First-principles data

## Ti3Mo2Si2C7 in R3m, no. 160
r2SCAN+rVV10 results
volume of the unit cell (hexagonal axes): 511.0 Å³
number of atoms in the cell: 42
volume per atom: 12.17 Å³

## TiGeSi in C2/c, no. 15
PBEsol results
conventional cell volume (Z = 4): 175.7 Å³
volume per atom: 14.64 Å³

## Sc2MgZn8 in Immm, no. 71
r2SCAN results
unit-cell volume: 364.8 Å³
number of formula units Z: 2

## AgPdSe4 in P2/m, no. 10
r2SCAN results
unit-cell volume: 133.5 Å³
number of atoms in the cell: 6